Calculated properties

When Rb₂NaMnF₆ (rubidium sodium manganese fluoride) [I4/mmm, no. 139] is calculated with r2SCAN+U, the density is 4.01 g/cm^3 and the energy relative to competing phases is -34 meV atom⁻¹.

We ran r2SCAN+rVV10 on Hg₅Cd₃Se₄ (mercury cadmium selenide) [P3m1, no. 156] and found that its density is 8.47 g/cm^3, its energy relative to competing phases is 52 meV atom⁻¹, its E_coh is 1.90 eV atom⁻¹ and its Fermi-level density of states is 0.15 per eV per atom.

When Al2AsP [R-3m] is calculated with DFT-PBEsol, the density is 3.906 g/cm^3, the avg. NN distance r_NN is 2.547 Å, the a is 3.605 Å, the lattice parameter c is 18.11 Å and the ⟨d⟩ from the As site to its 6 NNs is 2.623 Å.

We ran r2SCAN+U on CuVO2 [C2/c] and found that its density is 5.42 g/cm^3 and its energy relative to competing phases is 45 meV atom⁻¹.

We ran r2SCAN+D4 on GeS₃Cl [R32, no. 155] and found that its density is 2.33 g/cm^3.

We ran DFT (r2SCAN) on Na₂ZnV₂O₇ (sodium zinc vanadium oxide) [P4̄2₁m, no. 113] and found that its density is 3.14 g/cm^3, its energy relative to competing phases is 12 meV atom⁻¹ and its E_coh is 5.08 eV atom⁻¹.

When the Mn-Co-Al compound Mn₂CoAl [F4̄3m, no. 216] is calculated with DFT (r2SCAN), the density is 6.54 g/cm^3, the E_coh is 3.98 eV atom⁻¹ and the Fermi-level density of states is 0.22 per eV per atom.

When RbLuO2 [R-3m] is calculated with r2SCAN+rVV10, the density is 7.53 g/cm^3, the energy relative to competing phases is -128 meV atom⁻¹ and the E_coh is 5.76 eV atom⁻¹. As measured, it has a density of 7.6 g/cm³.

When SrY₄As₄ (strontium yttrium arsenide) [I4/mmm, no. 139] is calculated with r2SCAN+rVV10, the density is 4.95 g/cm^3, the energy relative to competing phases is 37 meV atom⁻¹, the E_coh is 5.10 eV atom⁻¹ and the Fermi-level density of states is 0.25 per eV per atom.

We ran r2SCAN+rVV10 on Mg₂InNbO₆ (magnesium indium niobium oxide) [R3, no. 146] and found that its density is 5.26 g/cm^3 and its E_coh is 5.75 eV atom⁻¹.

When CaCoN (calcium cobalt nitride) [P4₂/mmc, no. 131] is calculated with DFT (r2SCAN), the density is 4.20 g/cm^3, the energy relative to competing phases is -21 meV atom⁻¹ and the E_coh is 4.58 eV atom⁻¹.

We ran DFT (r2SCAN) on Sr₂InRuO₆ (strontium indium ruthenium oxide) [P2₁/c, no. 14] and found that its density is 6.21 g/cm^3, its energy relative to competing phases is -19 meV atom⁻¹ and its E_coh is 5.15 eV atom⁻¹.

We ran DFT-PBE on Tm₄Nb₂O₁₁ (thulium niobium oxide) [C2/m, no. 12] and found that its density is 8.27 g/cm^3 and its energy relative to competing phases is 66 meV atom⁻¹.

We ran DFT (r2SCAN) on shannonite (Pb₂O(CO₃)) and found that its density is 7.23 g/cm^3, its energy relative to competing phases is -17 meV atom⁻¹ and its E_coh is 4.96 eV atom⁻¹.

When NaBrF4 [I4/mcm] is calculated with DFT (r2SCAN), the density is 3.50 g/cm^3, the energy relative to competing phases is -80 meV atom⁻¹ and the E_coh is 2.66 eV atom⁻¹.

When TiNbW₂O₈ (titanium niobium tungsten oxide) [Cm, no. 8] is calculated with DFT-PBEsol, the density is 8.08 g/cm^3 and the Fermi-level density of states is 0.29 per eV per atom.

We ran DFT (r2SCAN) on La4ZnAl3 [Amm2] and found that its density is 4.99 g/cm^3, its E_coh is 3.86 eV atom⁻¹ and its Fermi-level density of states is 0.76 per eV per atom.

We ran DFT (r2SCAN) on HfMnAs2 [P63mc] and found that its density is 8.17 g/cm^3, its energy relative to competing phases is 49 meV atom⁻¹, its E_coh is 4.62 eV atom⁻¹ and its Fermi-level density of states is 0.18 per eV per atom.

We ran DFT (r2SCAN) on OsB [P63/mmc] and found that its density is 16.07 g/cm^3, its energy relative to competing phases is 89 meV atom⁻¹, its E_coh is 7.33 eV atom⁻¹ and its Fermi-level density of states is 0.20 per eV per atom.

We ran DFT (r2SCAN) on BaCaSiSe₂S₂ [Pnma, no. 62] and found that its density is 3.55 g/cm^3 and its E_coh is 4.52 eV atom⁻¹.

When MnCr₅O₁₆ (manganese chromium oxide) [P2₁/c, no. 14] is calculated with DFT (r2SCAN), the density is 3.16 g/cm^3, the energy relative to competing phases is 20 meV atom⁻¹ and the E_coh is 4.78 eV atom⁻¹.

We ran DFT (r2SCAN) on Sc₂ZnSi₂ (scandium zinc silicide) [P4/mbm, no. 127] and found that its density is 4.09 g/cm^3, its E_coh is 4.48 eV atom⁻¹ and its Fermi-level density of states is 0.24 per eV per atom.

When KTl3(CO3)Cl2 [Pm] is calculated with r2SCAN+rVV10, the density is 5.93 g/cm^3 and the E_coh is 4.11 eV atom⁻¹.

When RbCu2VS4 [Ama2] is calculated with DFT (r2SCAN), the density is 3.54 g/cm^3, the energy relative to competing phases is -19 meV atom⁻¹ and the E_coh is 4.11 eV atom⁻¹.